Q: What does DFT-r2SCAN give for Ca2TaMoO6 (P2_1/c, No. 14)?
A: The volume is 12.2 Å³ per atom.

Task: estimate the DFT-r2SCAN result for LiAcW2O8 (P-1).
Answer: mean Bader basin volume (Li) 3.6 Å³, mean Bader basin volume (Ac) 21.2 Å³, mean Bader basin volume (W) 9.2 Å³ and mean Bader basin volume (O) 15.6 Å³

Q: What does r²SCAN+rVV10 give for niobium triselenide (P2_1/m, No. 11)?
A: The energy of formation is -0.77 eV per atom.

Q: What does WC give for InGa2BN4 (Pm, No. 6) (remark: doubtful: it includes the strain energy of another functional's geometry)?
A: The energy of formation is -0.45 eV per atom.